First-principles data

monoclinic Ti2Mn4Al3C3 in C2/c by DFT (r2SCAN) => occupation n_3d per Ti atom 2.9, centre of gravity of the occupied Ti 3d states with respect to the Fermi energy -2.46 eV, occupation n_3d per Mn atom 5.7, centre of gravity of the occupied Mn 3d states with respect to the Fermi energy -2.75 eV, occupation n_3p per Al atom 2.4, centre of gravity of the occupied Al 3p states with respect to the Fermi energy -3.60 eV
Zr3AlC2 MAX phase, valence-band holes by r²SCAN + spin-orbit coupling (remark: The undoped crystal's own electrons and holes change the coefficient by 10 μV/K or more up to 10²¹ per cm³ at 300 K, up to 10²¹ at 600 K and up to 10²¹ at 900 K, and the second set's often at heavier doping and lower temperature too. Those values hang on the overlap, and on giving electrons and holes the same relaxation time. r2SCAN can close a real gap. HSE06 gives these bands no gap) => Seebeck coefficient at 600 K and a carrier concentration of 1e+18 cm⁻³ 13 μV K⁻¹, Seebeck coefficient at 600 K and a carrier concentration of 1e+19 cm⁻³ 13 μV K⁻¹, Seebeck coefficient at 600 K and a carrier concentration of 1e+20 cm⁻³ 13 μV K⁻¹, Seebeck coefficient at 600 K and a carrier concentration of 1e+21 cm⁻³ 14 μV K⁻¹
Ba3Sc4O9 in R-3m, Ba vacancy, site 6c at 0 0 0.42 by r²SCAN with HSE06 band edges => ZPL of the conduction-band-to-defect transition (initial charge state -1) 4.26 eV, reorganisation energy λ for electron capture by a centre of charge -1 0.78 eV, mean phonon energy ħω for electron capture at q = -1 52 meV, lower bound on the electron–phonon coupling strength (Huang–Rhys S) for electron capture at defect charge -1 14.8, classical electron capture barrier ΔEb (initial charge -1) 3.92 eV, Eem (radiative e⁻ capture, initial charge -1) 3.49 eV
tetragonal Ba2TiS2Te2 in I4/mmm by DFT-PBEsol => V/N 28.3 Å^3/atom